Simulation summary

TiCaTeO6 in P312, V_Ca, in the growth that favours it most by r²SCAN with HSE06 band edges (remark: further charges may be stable) → formation energy at the VBM for charge state +2 2.40 eV, formation energy at the VBM for charge state +1 4.23 eV, formation energy at the VBM for charge state -2 8.18 eV
ZnSn0.25Ge0.75As2 in I-42d, random alloy by r²SCAN+rVV10 → cell volume per atom 22.9 Å³/atom
HgMgBaF6 in Imma by r²SCAN → E_hull 38 meV/atom, E_coh 4.24 eV per atom, calculated density 6.01 g/cm3, heat of formation with spin-orbit effects included -3.174 eV per atom
Ga2In2ZnO7 in P6_3mc by r²SCAN → calculated density 6.53 g/cm3, energy relative to competing phases 28 meV/atom, E_coh 4.57 eV per atom
C8H5CrNO3 in P2_1/c by r²SCAN+rVV10 shifted to the HSE06 gap → refractive index extrapolated to infinite wavelength 1.94, ε_inf 3.75, RI at 589 nm 2.02, birefringence in the long-wavelength limit 0.061, birefringence (λ = 589 nm) 0.095, Abbe number (ν_d) 15
SrPdAuSi2 in I-4m2, -2.4% uniaxial strain along [110] by HSE → lowest zone-center optical phonon frequency (negative if imaginary) 60.22 cm^-1
Al5Pd2La in Immm by r²SCAN → lanthanum 5d density of states at the Fermi energy per eV per lanthanum atom 0.48, lanthanum 4f density of states at the Fermi energy per eV per lanthanum atom 0.091, palladium 4d density of states at the Fermi energy per eV per palladium atom 0.14, aluminum 3p density of states at the Fermi energy per eV per aluminum atom 0.24
SnZnRhRu in F-43m by HISS → lowest zone-center optical phonon frequency (negative if imaginary) 195.1 cm^-1
CuSrAs in P6_3/mmc by r²SCAN → mean α_L (1000 K) 15.1 ×10⁻⁶ K⁻¹
SnInTi in Cmcm by r²SCAN → ΔH_f -0.18 eV per atom
Mg8CuGa2 in C2/m by r²SCAN → absorptive part of the interband relative permittivity at 0.5 eV 84, absorptive part of the interband relative permittivity at 0.75 eV 47, absorptive part of the interband relative permittivity at 1 eV 44, absorptive part of the interband relative permittivity at 1.25 eV 56, absorptive part of the interband relative permittivity at 1.5 eV 49, absorptive part of the interband relative permittivity at 2 eV 30
Au7Ga in Fm-3m by r²SCAN → N(E_F) 0.31 per eV per atom
TaAlMg2N4 in Pmn2_1, electrons in the conduction band by HSE06 + SOC → peak relaxation-time-normalized power factor at room temperature 5.8 ×10¹⁰ W/(m K² s), peak relaxation-time-normalized power factor at 600 K 18 ×10¹⁰ W/(m K² s), peak relaxation-time-normalized power factor at 900 K 31 ×10¹⁰ W/(m K² s)
a-PbTiLaWOx (Pb:Ti:La:W = 50:26:14:10) by r²SCAN+rVV10 (remark: a learned potential made the glass) → mass density (ρ) 6.959 g/cm3, elastic modulus (E) 43.9 GPa, mean coordination of the cations 5.29, average bond distance 2.261 Å, ΔE_f -2.43 eV per atom
SnGeSSe in Pm, +2.25% shear strain between [100] and [001] by HSE → calculated lowest direct bandgap 0.989 eV, m_h* (harmonic average over directions) 0.719 mₑ
KCdBr2Cl in P21/m by r²SCAN+rVV10 shifted to the HSE06 gap → energy at which direct absorption first reaches 1 per micrometre 4.42 eV, calculated excess of the optical onset over the energy gap 0.18 eV, energy at which direct absorption first reaches 10 per micrometre 5.13 eV, optical absorption coefficient for vertical transitions at a wavelength of 589 nm 0.00 per μm, ideal PCE at 0.5 μm absorber thickness (direct transitions only) 0.0 %